When Y2Gd2O4TeF2 (I4/mmm, tetragonal) (U: 5, valence: 3) is calculated with r2SCAN+U, with Gd³⁺ and U = 5 eV, the energy position of the topmost occupied 4f state from r²SCAN+U is -7.2 eV and the energy position of the first unoccupied 4f state from r²SCAN+U is 4.5 eV.